Simulation summary

crystal	space group	functional	result
Mg4ZnSe5	R3m	r2SCAN, quasi-harmonic to first order	r²SCAN orientation-averaged coefficient of linear thermal expansion at 300 K 6.3 ×10⁻⁶ K⁻¹; mean linear CTE (300–1000 K, r2SCAN) 7.1 ×10⁻⁶ K⁻¹; average Grüneisen parameter at 300 K (r2SCAN) 0.65; r2SCAN thermal pressure coefficient at 300 K 0.97 MPa/K
Ga2SiO5	Pnnm	r2SCAN, quasi-harmonic to first order	r²SCAN orientation-averaged coefficient of linear thermal expansion at 300 K 8.0 ×10⁻⁶ K⁻¹; mean linear CTE (300–1000 K, r2SCAN) 9.4 ×10⁻⁶ K⁻¹; average Grüneisen parameter at 300 K (r2SCAN) 1.35; r2SCAN thermal pressure coefficient at 300 K 3.24 MPa/K; αa (300 K, r2SCAN) 16.2 ×10⁻⁶ K⁻¹; axial thermal expansivity along b at T = 300 K from r²SCAN 9.4 ×10⁻⁶ K⁻¹